Simulation summary

Crystal & Symmetry & Case & Method & Binding energy E$_b$ of one inserted Co atom [eV] & Relaxation volume Ω$_{rel}$ of an interstitial cobalt atom [Å^3] & M$_{tot}$(host cell + one Co atom) − M$_{tot}$(host cell) [μ_B] \\
\hline
CdZn3Te4 & P-43m & interstitial Co & r2SCAN+rVV10 & -2.66 & 6.3 & 1 \\